Computed values

formula & symmetry & functional & result & measured \\
\hline
monoclinic barium tin sulfide Ba$_{3}$Sn$_{2}$S$_{7}$ & No. 14 & r2SCAN and r2SCAN+rVV10 & frequency of the highest polar LO mode 416 1/cm & - \\
tetragonal gallium nitride & No. 136 & DFT-PBEsol & incompressibility 176 GPa & GaN (hexagonal): bulk modulus = 210 GPa (derived from measured elastic constants, Brillouin scattering) \\